Q: What does r2SCAN meta-GGA give for Li3Ti5N8 in R-3m?
A: The unit-cell volume (hexagonal axes, Z = 3) is 447.8 Å³.

Task: estimate the r2SCAN+U result for Ag2Ni3O6 in C2/m.
Answer: unit-cell volume (22 atoms) 259.8 Å³ and volume per atom 11.81 Å³

Task: estimate the r2SCAN+rVV10 result for FeIr4 in I4/m.
Answer: unit-cell volume (Z = 2) 137.3 Å³

Task: estimate the r2SCAN meta-GGA result for LaPb in Pm-3m.
Answer: unit-cell volume 65.18 Å³ and number of atoms in the cell 2

Task: estimate the r2SCAN meta-GGA result for ordered CuAlSe1.5S0.5 in C2.
Answer: unit-cell volume 331.8 Å³, number of atoms in the cell 16 and volume per atom 20.74 Å³

Task: estimate the r2SCAN meta-GGA result for CrFe2ZnN in P4/mmm.
Answer: unit-cell volume (Z = 1) 54.82 Å³

Task: estimate the PET-MAD-S 1.6 (machine-learned potential) result for LiBGeS4 in I-4.
Answer: unit-cell volume 268.2 Å³, number of atoms in the cell 14 and volume per atom 19.15 Å³

Q: What does EAM (force field) give for Co4Fe5Ni in P2/m (remark: doubtful)?
A: The unit-cell volume (10 atoms) is 114.0 Å³.

Q: What does DFT (PBEsol) give for LiCuInAlSe4 in I-4?
A: The unit-cell volume (16 atoms) is 372.6 Å³.

Task: estimate the DFT (PBE) result for ordered Hf0.75Zr0.25O2 in P-42m.
Answer: unit-cell volume 135.2 Å³, number of atoms in the cell 12 and volume per atom 11.26 Å³

Q: What does r2SCAN+rVV10 give for Na2PbBi in Fm-3m?
A: The unit-cell volume is 436.5 Å³, the number of formula units Z is 4 and the volume per atom is 27.28 Å³.

Q: What does SG4 give for TaW2 in Cmcm?
A: The unit-cell volume (Z = 4) is 195.6 Å³ and the volume per atom is 16.30 Å³.

Q: What does r2SCAN+D3(BJ) give for Ca2SiO4 in C2/c?
A: The unit-cell volume (28 atoms) is 370.9 Å³.

Task: estimate the r2SCAN meta-GGA result for Ni6Ge2Si in P-62m.
Answer: unit-cell volume (Z = 1) 103.9 Å³ and volume per atom 11.54 Å³

Q: What does r2SCAN meta-GGA give for AuInSb in Amm2?
A: The unit-cell volume (Z = 8) is 603.6 Å³.

Task: estimate the r2SCAN meta-GGA result for Sr2IrCu3Ge4 in P-4m2.
Answer: unit-cell volume 185.4 Å³ and number of formula units Z 1

Task: estimate the PET-OMat-S (machine-learned potential) result for ZnHg2Te3 in I2_12_12_1.
Answer: unit-cell volume 734.6 Å³, number of atoms in the cell 24 and volume per atom 30.61 Å³

Q: What does r2SCAN+rVV10 give for CaBi2O6 in P-31m?
A: The unit-cell volume is 130.6 Å³ and the number of atoms in the cell is 9.

Q: What does DFT (PBEsol) give for cubic perovskite PbSnO3?
A: The unit-cell volume (Z = 1) is 70.89 Å³.

Q: What does r2SCAN meta-GGA give for Zr3Ir2Cu in Cmmm?
A: The unit-cell volume is 211.7 Å³ and the number of atoms in the cell is 12.

Q: What does r2SCAN meta-GGA give for Sr2Ir5B4 in Fmmm?
A: The unit-cell volume (44 atoms) is 634.9 Å³.

Q: What does PET-OMat-S (machine-learned potential) give for Sc4NiZnAlGa in R3m?
A: The unit-cell volume (hexagonal axes, Z = 3) is 440.8 Å³.

Task: estimate the PET-OMat-S (machine-learned potential) result for zinc blende BeSe.
Answer: unit-cell volume 139.0 Å³, number of atoms in the cell 8 and volume per atom 17.37 Å³

Q: What does r2SCAN meta-GGA give for ZrP2 in P6/mmm?
A: The unit-cell volume is 49.00 Å³ and the number of atoms in the cell is 3.

Task: estimate the r2SCAN meta-GGA result for ordered K0.5Li0.5AlSi in P4mm.
Answer: unit-cell volume (6 atoms) 137.7 Å³

Task: estimate the r2SCAN meta-GGA result for Hf4AgGaN2 in P-6m2.
Answer: unit-cell volume (Z = 1) 125.8 Å³

Q: What does HSE06 hybrid DFT give for AcAs in Fm-3m?
A: The unit-cell volume (8 atoms) is 265.8 Å³.

Task: estimate the DFT (PBEsol) result for zircon-type LuPO4.
Answer: unit-cell volume (24 atoms) 274.8 Å³

Task: estimate the r2SCAN meta-GGA result for Li2CuP in F-43m.
Answer: unit-cell volume 188.0 Å³ and number of formula units Z 4

Task: estimate the GAM result for NiCuSb2 in P-3m1.
Answer: unit-cell volume (Z = 1) 76.75 Å³

Task: estimate the r2SCAN meta-GGA result for Mn5Be7 in P-3m1.
Answer: unit-cell volume (Z = 1) 118.8 Å³

Q: What does r2SCAN meta-GGA give for Cu37Ga9Si6 in R3m?
A: The unit-cell volume (hexagonal axes) is 1895 Å³ and the number of formula units Z is 3.